Calculated properties

B2 FeCo (space group Pm-3m), Co and Fe on each other's sites, charge: 0 / r2SCAN meta-GGA / formation energy of a close antisite pair: 0.73 eV
BiHgInS4 (space group Imma) / r2SCAN+rVV10 / electron effective mass along the a axis: 0.17 m_e / me* along b: 0.30 m_e / electron effective mass me* along the c direction: 0.38 m_e
NpPd5Al2 (space group I4/mmm) / r2SCAN meta-GGA / neptunium 6d density of states at the Fermi energy per eV per neptunium atom: 0.25 / neptunium 5f density of states at the Fermi energy per eV per neptunium atom: 0.47 / palladium 4d density of states at the Fermi energy per eV per palladium atom: 0.14 / aluminum 3p density of states at the Fermi energy per eV per aluminum atom: 0.27
ordered Zn0.5Hg0.5S (space group Pmn21), +1.5% biaxial (001) strain at constant perpendicular cell length / M06-2X / calculated band gap: 3.84 eV
Ca3Zn3Al8 (space group Immm) / r2SCAN meta-GGA / ΔEf: -0.24 eV/atom
ordered SrMg0.5Zn3.5 (space group P-4m2) / r2SCAN meta-GGA / ħΩ_p: 5.8 eV / rms electron speed at EF: 0.74 ×10⁶ m/s / DOS at EF summed over both spin channels: 0.50 per eV per atom / electron-phonon coupling parameter λep: 0.59 / electron-phonon coupling parameter for transport: 0.60 / λtr-weighted median phonon energy: 10 meV
Fm-3m Pt(100) on P4/nmm PrSF(001), fit 2 / r2SCAN+rVV10 / shortest interfacial contact distance: 2.24 Å / dipole-induced potential shift at the interface: 0.890 eV
Zr2CuAu3Al2 (space group P3m1) / r2SCAN meta-GGA / Re εr at 633 nm wavelength: 8.9 / imaginary part of the relative permittivity at 633 nm: 21
Y4SbAsTe2 (space group P2/m) / r2SCAN+rVV10 / tellurium 5p density of states at the Fermi energy per eV per tellurium atom: 0.085
Cu2In (space group Cmcm) / HSE06 hybrid DFT (remark: without LO-TO splitting) / highest phonon wavenumber at q = 0 (without LO–TO splitting): 202 cm⁻¹
IGZO (space group P2/m), N_O–v_In complex, alloy in an ordered configuration / r2SCAN meta-GGA / binding energy Eb (N_O^0 + v_In^3- → (N_O–v_In)^3-, positive if bound): -0.26 eV
LaCu2Al (space group P63/mmc) / PET-OMat-S (machine-learned potential) / wavenumber of the lowest-lying optical phonon at the Brillouin zone centre (negative if imaginary): 61.42 cm⁻¹
Rb2LiCrI6, (10-10) surface slab, film thickness ~14 Å, plane indexed on the ordered lattice, Cl replacing the outermost I atoms / PBEsol+DMFT / max. long-lived d moment (PM state): 3.290 Bohr magnetons / instantaneous d-shell moment (maximum over sites): 3.472 Bohr magnetons
lithium hafnate (space group C2/c), Nb_Hf / DD-RSH-CAM / (+/0) donor level above the valence band: 4.90 eV / (+/0) donor level below the conduction band: 2.78 eV / (0/-) acceptor level above the valence band: 5.69 eV / (0/-) acceptor level below the conduction band: 1.98 eV / (-/2-) double acceptor level above the valence band: 6.38 eV / (-/2-) double acceptor level below the conduction band: 1.30 eV
ScZn3 (space group Pnma) / r2SCAN meta-GGA / scandium electric field gradient (Vzz): 1.23 ×10²¹ V/m² / Sc quadrupolar asymmetry parameter ηQ: 0.23 / absolute value of the nuclear quadrupole coupling constant of scandium: 6.53 MHz / highest ν_NQR(Sc): 1.39 MHz
Nb2MoO8 (space group Cmm2) / GGA-PBEsol / me*: 1.24 m_e
gold(III) oxide (space group Fdd2), hole transport / HSE06 + spin-orbit coupling / thermopower at 600 K for a doping level of 1e+18 cm⁻³: 764 μV/K / thermopower at 600 K for a doping level of 1e+19 cm⁻³: 566 μV/K / thermopower at 600 K for a doping level of 1e+20 cm⁻³: 369 μV/K / thermopower at 600 K for a doping level of 1e+21 cm⁻³: 182 μV/K
monoclinic As2Te3 (001) grown on cubic K2SnCl6 (110) / r2SCAN+rVV10 / W_sep: 0.144 J m-2 / shortest interfacial contact distance: 3.19 Å / dipole-induced potential shift at the interface: 0.00833 eV
Ga0.75Mo0.25N (space group P63mc), random alloy / r2SCAN meta-GGA / average magnitude of the local Mo spin moment (atomic spheres): 0.21 Bohr magnetons
Sc3SiSe2 (space group Immm) / mBEEF / electronic density of states near the Fermi level (within about 0.4 eV): 0.354 states/eV per atom
BaB2Se6 (space group Cmce), holes / HSE06 + spin-orbit coupling / maximum S²σ/τ at 300 K for abs(S) ≥ 100 μV/K: 4.0 ×10¹⁰ W/(m K² s)
Ti3Ni2In3 (space group P-62m) / r2SCAN meta-GGA / unscreened intraband plasma energy: 2.97 eV / smallest principal value of unscreened ħω_p: 1.92 eV / energy of the lowest-lying plasmon: 14.08 eV / plasmonic FOM (−Re ε/Im ε) at 633 nm: 0.05 / solar absorptance at zero transmittance: 43 % / daylight transmittance of a 10 nm film: 23 %
cubic BaSe (100) with a tetragonal Ga2AsP (100) [zincblende (110)] overlayer / r2SCAN+rVV10 with HSE06 band edges / Ev(Ga2AsP) - Ev(BaSe): 0.86 eV / Ec(Ga2AsP) - Ec(BaSe): -0.05 eV
SrNb2O6 (space group P-31m) / SevenNet-0 (machine-learned potential) / single-crystal elastic constant C44: 30.66 GPa / ν_VRH: 0.323 / isotropic aggregate VP: 5.372 km/s / transverse acoustic velocity vT in polycrystalline form: 2.749 km/s / elastic Debye temperature θD: 372.3 K